Calculated properties

MgGeO<sub>3</sub> ilmenite, O self-interstitial, at the chemical potential limit most favorable to the defect
functional: r2SCAN with HSE06 band edges
remark: further charges may be stable
formation energy with Fermi level at valence band top (charge +1): 2.47 eV
formation energy with Fermi level at valence band top (charge 0): 4.10 eV
formation energy with Fermi level at valence band top (charge -1): 8.40 eV
formation energy with Fermi level at valence band top (charge -2): 12.67 eV

TiS<sub>3</sub> (P2<sub>1</sub>/m, No. 11), substitutional As impurity at the S site, 2e site at (0.03, 0.25, 0.82), most favorable growth conditions for the defect
functional: r2SCAN+rVV10 with HSE06 band edges
remark: further charges may be stable
formation energy with Fermi level at valence band top (charge +3): 1.33 eV
formation energy with Fermi level at valence band top (charge +2): 1.51 eV
formation energy with Fermi level at valence band top (charge +1): 1.54 eV
formation energy with Fermi level at valence band top (charge 0): 1.79 eV
formation energy with Fermi level at valence band top (charge -1): 2.40 eV

BiIrS (P213), F on S's site, in the growth that favours it most
functional: r2SCAN with HSE06 band edges
formation energy with Fermi level at valence band top (charge +1): 1.42 eV
formation energy with Fermi level at valence band top (charge 0): 2.59 eV
formation energy with Fermi level at valence band top (charge -1): 3.80 eV

gamma-Sn<sub>3</sub>N<sub>4</sub>, substitutional C impurity at the N site, in equilibrium with the competing phases the host would decompose into
functional: r2SCAN with HSE06 band edges
formation energy with Fermi level at valence band top (charge +3): 1.64 eV
formation energy with Fermi level at valence band top (charge 0): 3.30 eV
formation energy with Fermi level at valence band top (charge -1): 4.56 eV

YBiSe<sub>3</sub> (P2<sub>1</sub>/m, No. 11), substitutional F impurity at the Se site, 2e site at (0.98, 0.25, 0.66), most favorable growth conditions for the defect
functional: r2SCAN+rVV10 with HSE06 band edges
remark: further charges may be stable
formation energy with Fermi level at valence band top (charge +1): -0.01 eV
formation energy with Fermi level at valence band top (charge 0): 1.47 eV
formation energy with Fermi level at valence band top (charge -1): 3.46 eV

GaAl3N4 (Pm), interstitial H, in the growth that favours it most
functional: r2SCAN with HSE06 band edges
formation energy with Fermi level at valence band top (charge +1): -0.14 eV
formation energy with Fermi level at valence band top (charge 0): 3.61 eV
formation energy with Fermi level at valence band top (charge -1): 5.93 eV

Ba<sub>4</sub>Hf<sub>3</sub>O<sub>10</sub> (I4/mmm, No. 139), substitutional K impurity at the Ba site, 4e site at (0, 0, 0.3), most favorable growth conditions for the defect
functional: r2SCAN with HSE06 band edges
formation energy with Fermi level at valence band top (charge 0): 1.12 eV
formation energy with Fermi level at valence band top (charge -1): 1.82 eV

SnS2 (R-3m), Sn vacancy, site 6c at 0 0 0.44, in the growth that favours it most
functional: r2SCAN+rVV10 with HSE06 band edges
formation energy with Fermi level at valence band top (charge -4): 10.42 eV

gamma-Si<sub>3</sub>N<sub>4</sub>, H interstitial, at the chemical potential limit most favorable to the defect
functional: r2SCAN with HSE06 band edges
formation energy with Fermi level at valence band top (charge +1): 0.20 eV
formation energy with Fermi level at valence band top (charge 0): 4.17 eV
formation energy with Fermi level at valence band top (charge -1): 6.19 eV

MgHgCd2S4 (I-42m), Li on Cd's site, in the growth that favours it most
functional: r2SCAN+rVV10 with HSE06 band edges
remark: further charges may be stable
formation energy with Fermi level at valence band top (charge +1): 0.84 eV
formation energy with Fermi level at valence band top (charge -1): 1.54 eV

Ba<sub>2</sub>Bi<sub>2</sub>O<sub>7</sub> (Imma, No. 74), O monovacancy, Wyckoff position 8h (0, 0.09, 0.29), chemical potentials set by the host's decomposition phases
functional: r2SCAN with HSE06 band edges
remark: further charges may be stable
formation energy with Fermi level at valence band top (charge +2): -1.72 eV

wurtzite AlN, Ni interstitial, at the chemical potential limit most favorable to the defect
functional: r2SCAN with HSE06 band edges
formation energy with Fermi level at valence band top (charge +3): 1.05 eV
formation energy with Fermi level at valence band top (charge +2): 0.58 eV
formation energy with Fermi level at valence band top (charge +1): 2.63 eV
formation energy with Fermi level at valence band top (charge 0): 5.35 eV
formation energy with Fermi level at valence band top (charge -1): 10.93 eV
formation energy with Fermi level at valence band top (charge -2): 17.07 eV